DFT results

Compound  Theory  Remark  Result
P$\bar{3}$m1 La$_2$O$_3$(0001) covered by R$\bar{3}$m RbSmO$_2$(10$\bar{1}$4)  r2SCAN+rVV10  -  work of separation 0.903 J/m²; shortest distance across 2.40 Å; interface dipole -1.62 eV
F$\bar{4}$3m CdTe(110) covered by I$\bar{4}$2d CuAlSe$_2$(110)  r2SCAN+rVV10  -  work of separation 0.320 J/m²; shortest distance across 2.70 Å; interface dipole 0.602 eV
bilayer Bi2S3  r2SCAN+rVV10  this method failed a lab check: work of separation  work of separation 0.270 J/m²
Pnnm CaCl$_2$(010) covered by Fm$\bar{3}$m LaMg$_3$(110)  r2SCAN+rVV10  this method failed a lab check: work of separation  work of separation 0.52 J/m²
Pa$\bar{3}$ PdAs$_2$(100) covered by I$\bar{4}$ Ni$_3$P(110)  r2SCAN+rVV10  -  work of separation 1.92 J/m²; shortest distance across 2.24 Å; contact potential -0.23 eV
Aea2 Si$_2$CN$_4$(100) covered by Fm$\bar{3}$m NbN(100)  r2SCAN+rVV10  this method failed a lab check: work of separation  work of separation 1.64 J/m²
Fd$\bar{3}$m Si(110) covered by P6/mmm MgB$_2$(10$\bar{1}$1)  r2SCAN+rVV10  this method failed a lab check: work of separation  work of separation 2.31 J/m²
P4$_2$/nmc ZrO$_2$(001) covered by Pm$\bar{3}$m KMgF$_3$(100)  r2SCAN+rVV10  -  work of separation 0.845 J/m²; shortest distance across 1.98 Å; interface dipole -1.60 eV
Pd(001)–orthorhombic perovskite-type CaTiO$_3$(001) interface  r2SCAN+rVV10  this method failed a lab check: a work of adhesion's change between two substrates  work of separation 1.23 J/m²; work of adhesion (at most twice the metal's surface energy) 1.23 J/m²; contact angle 114 degrees
P4/mmm BaNb4O6(001) on F-43m CdTe(100)  r2SCAN+rVV10  this method failed a lab check: work of separation  work of separation 0.596 J/m²
P$\bar{3}$m1 La$_2$O$_3$(0001) covered by R$\bar{3}$m CdCl$_2$(0001), lattice match 3  r2SCAN+rVV10  -  work of separation 0.244 J/m²; shortest distance across 3.12 Å; interface dipole -0.0645 eV
P6$_3$/mmc InSe(0001) covered by Cmcm ZrSi$_2$(010)  r2SCAN+rVV10  this method failed a lab check: work of separation  work of separation 1.22 J/m²
P$\bar{4}$m2 AlInAs$_2$(100) [zincblende (110)] covered by Fd$\bar{3}$m Bi$_2$Ir$_2$O$_7$(110)  r2SCAN+rVV10  this method failed a lab check: work of separation  work of separation 1.80 J/m²
Pnna GeAsSe(001) covered by I4$_1$/a ZrGeO$_4$(001)  r2SCAN+rVV10  -  work of separation 0.492 J/m²; shortest distance across 2.99 Å; interface dipole 0.735 eV
I$\bar{4}$2d ZnGeP$_2$(110) covered by P2$_1$/m ZrSe$_3$(001)  r2SCAN+rVV10  -  work of separation 0.337 J/m²; shortest distance across 3.09 Å; interface dipole -0.496 eV
P2/c GdTaO$_4$(001) covered by Fdd2 Ag$_2$O$_3$(010)  r2SCAN+rVV10  -  work of separation 1.72 J/m²; shortest distance across 2.00 Å; interface dipole -0.439 eV
I-42d CuInS2(110) on Pnma Sb2S3(100)  r2SCAN+rVV10  -  work of separation 0.358 J/m²; shortest distance across 2.91 Å; interface dipole 0.649 eV
Fm-3m Ir(111) on P-3m1 CaI2(0001)  r2SCAN+rVV10  this method failed a lab check: work of separation  work of separation 0.378 J/m²
Pm$\bar{3}$m ErMg(111) covered by I4/mcm TiSb$_2$(112), lattice match 3  r2SCAN+rVV10  -  work of separation 2.76 J/m²; shortest distance across 2.96 Å; contact potential 1.94 eV
Fd$\bar{3}$m HfMo$_2$(111) covered by P6/mmm MgB$_2$(0001)  r2SCAN+rVV10  -  work of separation 7.83 J/m²; shortest distance across 2.38 Å; contact potential 2.26 eV
I$\bar{4}$2d AgInS$_2$(110) covered by Fm$\bar{3}$m Pt(100)  r2SCAN+rVV10  this method failed a lab check: work of separation  work of separation 2.35 J/m²
I$\bar{4}$2d CdSiAs$_2$(110) covered by F$\bar{4}$3m CuBr(110)  r2SCAN+rVV10  -  work of separation 0.812 J/m²; shortest distance across 2.28 Å; interface dipole -0.0446 eV
Fm$\bar{3}$m YB$_{12}$(110) covered by Im$\bar{3}$m Mo(110)  r2SCAN+rVV10  -  work of separation 5.55 J/m²; shortest distance across 2.14 Å; contact potential -0.16 eV
In(101)–HfO$_2$(101) (tetragonal zirconia type) interface  r2SCAN+rVV10  this method failed a lab check: a work of adhesion's change between two substrates  work of separation 0.54 J/m²; work of adhesion (at most twice the metal's surface energy) 0.54 J/m²; contact angle 88 degrees
Pd(111)–orthorhombic perovskite-type CaSnO$_3$(001) interface  r2SCAN+rVV10  this method failed a lab check: a work of adhesion's change between two substrates  work of separation 1.56 J/m²; work of adhesion (at most twice the metal's surface energy) 1.56 J/m²; contact angle 100 degrees
I4$_1$/a CaMoO$_4$(001) covered by P2/c GdTaO$_4$(001)  r2SCAN+rVV10  -  work of separation 1.90 J/m²; shortest distance across 2.36 Å; interface dipole -0.00732 eV
P6$_3$/mmc MoS$_2$(0001) covered by Fm$\bar{3}$m Rb$_2$Se(111)  r2SCAN+rVV10  -  work of separation 0.276 J/m²; shortest distance across 3.55 Å; interface dipole -1.63 eV
P21/m MoTe2(001) on Pnma NiSi(011)  r2SCAN+rVV10  -  work of separation 0.774 J/m²; shortest distance across 2.54 Å; contact potential -0.102 eV
P$\bar{3}$m1 Ta$_2$C(0001) covered by Pm$\bar{3}$m NdZn(111)  r2SCAN+rVV10  -  work of separation 3.47 J/m²; shortest distance across 2.73 Å; contact potential -1.50 eV
I4$_1$/amd HfSiO$_4$(110) covered by Fm$\bar{3}$m SnTe(100)  r2SCAN+rVV10  -  work of separation 0.31 J/m²; shortest distance across 2.83 Å; interface dipole 0.08 eV
Pbam PbZrO$_3$(001) covered by P$\bar{4}$m2 AlInP$_2$(100) [zincblende (110)]  r2SCAN+rVV10  -  work of separation 1.25 J/m²; shortest distance across 1.75 Å; interface dipole 2.51 eV
P6$_3$/mmc MgMoN$_2$(10$\bar{1}$2) covered by I$\bar{4}$2d CdGeAs$_2$(100)  r2SCAN+rVV10  -  work of separation 1.60 J/m²; shortest distance across 1.91 Å; interface dipole 0.16 eV